Computed values

| Crystal | Symmetry | Method | Remark | a-axis electrical conductivity per relaxation time σ/τ of the undoped material at 600 K [×10¹⁸ per Ω m s] | a-axis electrical conductivity per relaxation time σ/τ of the undoped material at 900 K [×10¹⁸ per Ω m s] | σ$_{cc}$/τ at zero doping and T = 600 K [×10¹⁸ per Ω m s] | σ$_{cc}$/τ at zero doping and T = 900 K [×10¹⁸ per Ω m s] |
|---|---|---|---|---|---|---|---|
| tetragonal silver cadmium oxide Ag$_2$CdO$_4$ | I4$_1$/a, #88 | r²SCAN + spin-orbit coupling | The undoped crystal's own electrons and holes change the coefficient by 10 μV/K or more up to 10¹⁹ per cm³ at 900 K, and the second set's often at heavier doping and lower temperature too. Those values, of which some even have their sign reversed, hang on the gap, and on giving electrons and holes the same relaxation time. r2SCAN usually makes a gap too narrow. HSE06 gives these bands a gap of 2.15 eV; The holes are so heavy that they may hop rather than move in bands, which the calculation assumes | 0.00050 | 0.026 | 0.00023 | 0.015 |